hexagonal RuNi2Cu(11-20) surface [P-6m2, #187], 6.4 Å thick film
functional: HSE06 hybrid DFT
remark: doubtful: it includes the strain energy of another functional's geometry
surface energy σ: 2.36 J m-2

CsCl-type ScIr(100) surface
functional: r2SCAN meta-GGA
surface energy σ: 2.29 J m-2

triclinic Zn3Mn2Ta4O16(001) surface [P1, #1]
functional: r2SCAN meta-GGA
remark: may be polar
surface energy σ: 1.03 J m-2

trigonal Hf3AsN3(2-1-12) surface [P-31m, #162]
functional: r2SCAN meta-GGA
surface energy σ: 1.13 J m-2

trigonal Ti8Al4CN3(10-10) surface [P-3m1, #164], 2 Al (out of Ti4Al2) termination above 4 Ti (out of Ti4Al2) and CN3
functional: r2SCAN meta-GGA
surface energy σ: 1.91 J m-2

NiAs-type titanium monoarsenide(20-21) surface
functional: r2SCAN+rVV10
surface energy σ: 1.67 J m-2

Bi5S7 [C2/m], (101) surface
functional: r2SCAN+rVV10
surface energy σ: 0.40 J m-2

Co5GeSi4 [P4/m], (101) surface, 9.7 Å film
functional: r2SCAN+rVV10
surface energy σ: 1.72 J m-2